{"formula": "AgF", "sg": "P6_3/mmc", "xc": "r2SCAN+SOC", "remark": "The undoped crystal's own electrons and holes change the coefficient by 10 μV/K or more up to 10¹⁹ per cm³ at 300 K, up to 10²⁰ at 600 K and up to 10²¹ at 900 K, and the second set's often at heavier doping and lower temperature too. Those values, of which some even have their sign reversed, hang on the gap, and on giving electrons and holes the same relaxation time. r2SCAN usually makes a gap too narrow. HSE06 gives these bands a gap of 1.43 eV", "intrinsic carrier density at room temperature [cm^-3]": 2.8e+18, "intrinsic carrier density at 600 K [cm^-3]": 3.2e+19, "intrinsic carrier density at 900 K [cm^-3]": 8.8e+19}
{"formula": "SrP3", "sg": "C2/m", "xc": "HSE06+SOC", "intrinsic carrier density at 600 K [cm^-3]": 7.1e+15, "intrinsic carrier density at 900 K [cm^-3]": 3.2e+17}
{"formula": "cassiterite (SnO2)", "xc": "r2SCAN+SOC", "intrinsic carrier density at 900 K [cm^-3]": 7e+14}
{"formula": "Cu2BeSiTe4", "sg": "I-42m", "xc": "r2SCAN+SOC", "remark": "The undoped crystal's own electrons and holes change the coefficient by 10 μV/K or more up to 10¹⁸ per cm³ at 300 K, up to 10¹⁹ at 600 K and up to 10²⁰ at 900 K, and the second set's often at heavier doping and lower temperature too. Those values, of which some even have their sign reversed, hang on the gap, and on giving electrons and holes the same relaxation time. r2SCAN usually makes a gap too narrow. HSE06 gives these bands a gap of 0.64 eV", "intrinsic carrier density at room temperature [cm^-3]": 2.1e+17, "intrinsic carrier density at 600 K [cm^-3]": 3.9e+18, "intrinsic carrier density at 900 K [cm^-3]": 1.6e+19}
{"formula": "NbIrS4", "sg": "Pmn2_1", "xc": "HSE06+SOC", "intrinsic carrier density at 600 K [cm^-3]": 9.2e+16, "intrinsic carrier density at 900 K [cm^-3]": 2.4e+18}
{"formula": "MgCd3O4", "sg": "Cmmm", "xc": "HSE06+SOC", "intrinsic carrier density at 900 K [cm^-3]": 2.1e+16}
{"formula": "Sr2MgBiP", "sg": "Cmc2_1", "xc": "HSE06+SOC", "intrinsic carrier density at 600 K [cm^-3]": 1.8e+15, "intrinsic carrier density at 900 K [cm^-3]": 8.4e+16}
{"formula": "Rb2TeSe2", "sg": "Cmc2_1", "xc": "r2SCAN+SOC", "remark": "The undoped crystal's own electrons and holes change the coefficient by 10 μV/K or more up to 10¹⁹ per cm³ at 900 K, and the second set's often at heavier doping and lower temperature too. Those values hang on the gap, and on giving electrons and holes the same relaxation time. r2SCAN usually makes a gap too narrow. HSE06 gives these bands a gap of 1.41 eV", "intrinsic carrier density at 600 K [cm^-3]": 1.2e+16, "intrinsic carrier density at 900 K [cm^-3]": 5.5e+17}
{"formula": "AgBi2InS5", "sg": "Cmc2_1", "xc": "r2SCAN+SOC", "remark": "The undoped crystal's own electrons and holes change the coefficient by 10 μV/K or more up to 10¹⁸ per cm³ at 900 K, and the second set's often at heavier doping and lower temperature too. Those values hang on the gap, and on giving electrons and holes the same relaxation time. r2SCAN usually makes a gap too narrow. HSE06 gives these bands a gap of 1.51 eV", "intrinsic carrier density at 600 K [cm^-3]": 9.3e+15, "intrinsic carrier density at 900 K [cm^-3]": 4.7e+17}
{"formula": "CoAs2", "sg": "P2_1/c", "xc": "HSE06+SOC", "intrinsic carrier density at room temperature [cm^-3]": 7.6e+16, "intrinsic carrier density at 600 K [cm^-3]": 4.6e+18, "intrinsic carrier density at 900 K [cm^-3]": 2.6e+19}
{"formula": "BaP2", "sg": "P21/c", "xc": "r2SCAN+SOC", "remark": "The undoped crystal's own electrons and holes change the coefficient by 10 μV/K or more up to 10¹⁸ per cm³ at 600 K and up to 10¹⁹ at 900 K, and the second set's often at heavier doping and lower temperature too. Those values hang on the gap, and on giving electrons and holes the same relaxation time. r2SCAN usually makes a gap too narrow. HSE06 gives these bands a gap of 1.12 eV", "intrinsic carrier density at 600 K [cm^-3]": 5.2e+16, "intrinsic carrier density at 900 K [cm^-3]": 1.3e+18}
{"formula": "SrSn4Te5", "sg": "Immm", "xc": "HSE06+SOC", "intrinsic carrier density at room temperature [cm^-3]": 1.9e+14, "intrinsic carrier density at 600 K [cm^-3]": 9.7e+16, "intrinsic carrier density at 900 K [cm^-3]": 1.5e+18}
{"formula": "SnGe3Te4", "sg": "R3m", "xc": "HSE06+SOC", "intrinsic carrier density at room temperature [cm^-3]": 6.8e+16, "intrinsic carrier density at 600 K [cm^-3]": 1.4e+18, "intrinsic carrier density at 900 K [cm^-3]": 6.7e+18}
{"formula": "Sr2CaPN", "sg": "P4/mmm", "xc": "HSE06+SOC", "intrinsic carrier density at 600 K [cm^-3]": 6.9e+14, "intrinsic carrier density at 900 K [cm^-3]": 4.6e+16}
{"formula": "β′-Mg9Si5", "xc": "HSE06+SOC", "intrinsic carrier density at room temperature [cm^-3]": 2.9e+17, "intrinsic carrier density at 600 K [cm^-3]": 5.3e+18, "intrinsic carrier density at 900 K [cm^-3]": 2.1e+19}
{"formula": "Ag3CuIn4Te8", "sg": "P-4", "xc": "HSE06+SOC", "intrinsic carrier density at 600 K [cm^-3]": 5.2e+15, "intrinsic carrier density at 900 K [cm^-3]": 1.3e+17}
{"formula": "CaAgSb", "sg": "Pnma", "xc": "r2SCAN+SOC", "remark": "The undoped crystal's own electrons and holes change the coefficient by 10 μV/K or more up to 10¹⁸ per cm³ at 300 K, up to 10¹⁹ at 600 K and up to 10¹⁹ at 900 K, and the second set's often at heavier doping and lower temperature too. Those values hang on the gap, and on giving electrons and holes the same relaxation time. r2SCAN usually makes a gap too narrow. HSE06 gives these bands a gap of 0.33 eV", "intrinsic carrier density at room temperature [cm^-3]": 9e+17, "intrinsic carrier density at 600 K [cm^-3]": 7.1e+18, "intrinsic carrier density at 900 K [cm^-3]": 2e+19}
{"formula": "NbP", "sg": "I4_1md", "xc": "HSE06+SOC", "intrinsic carrier density at room temperature [cm^-3]": 3.9e+19, "intrinsic carrier density at 600 K [cm^-3]": 9.3e+19, "intrinsic carrier density at 900 K [cm^-3]": 1.9e+20}
{"formula": "half-Heusler TaPtGa", "xc": "HSE06+SOC", "intrinsic carrier density at 900 K [cm^-3]": 1.7e+16}
{"formula": "BaIr2B2", "sg": "I4/mmm", "xc": "HSE06+SOC", "intrinsic carrier density at room temperature [cm^-3]": 1e+21, "intrinsic carrier density at 600 K [cm^-3]": 1.1e+21, "intrinsic carrier density at 900 K [cm^-3]": 1.1e+21}
{"formula": "stannite Cu2ZnSnS4", "xc": "r2SCAN+SOC", "remark": "The undoped crystal's own electrons and holes change the coefficient by 10 μV/K or more up to 10¹⁹ per cm³ at 600 K and up to 10²⁰ at 900 K, and the second set's often at heavier doping and lower temperature too. Those values, of which some even have their sign reversed, hang on the gap, and on giving electrons and holes the same relaxation time. r2SCAN usually makes a gap too narrow. HSE06 gives these bands a gap of 1.16 eV", "intrinsic carrier density at room temperature [cm^-3]": 1.2e+16, "intrinsic carrier density at 600 K [cm^-3]": 9.7e+17, "intrinsic carrier density at 900 K [cm^-3]": 6.4e+18}
{"formula": "SrIn2N2", "sg": "P6_3/mmc", "xc": "r2SCAN+SOC", "remark": "The undoped crystal's own electrons and holes change the coefficient by 10 μV/K or more up to 10¹⁹ per cm³ at 900 K, and the second set's often at heavier doping and lower temperature too. Those values hang on the gap, and on giving electrons and holes the same relaxation time. r2SCAN usually makes a gap too narrow. HSE06 gives these bands a gap of 1.12 eV", "intrinsic carrier density at 600 K [cm^-3]": 4e+16, "intrinsic carrier density at 900 K [cm^-3]": 6e+17}
{"formula": "In4SeS5", "sg": "Pmmn", "xc": "r2SCAN+SOC", "remark": "The undoped crystal's own electrons and holes change the coefficient by 10 μV/K or more up to 10¹⁹ per cm³ at 900 K, and the second set's often at heavier doping and lower temperature too. Those values hang on the gap, and on giving electrons and holes the same relaxation time. r2SCAN usually makes a gap too narrow. HSE06 gives these bands a gap of 1.27 eV", "intrinsic carrier density at 600 K [cm^-3]": 1.2e+16, "intrinsic carrier density at 900 K [cm^-3]": 3.5e+17}
{"formula": "BaYAgSe3", "sg": "Cmcm", "xc": "r2SCAN+SOC", "intrinsic carrier density at 900 K [cm^-3]": 4.3e+15}